First-principles data

crystal	space group	functional	remark	result
Y2Rh2Al	#15	DFT (r2SCAN)	-	width of the hyperbolic frequency range 0.00 eV; average imaginary part of the interband relative permittivity (800–2500 nm) 40
glassy 85.1TiO2·11.5Nb2O5·3.4Ta2O5	-	r²SCAN+rVV10	a learned potential made the glass	density ρ 4.43 g/cm³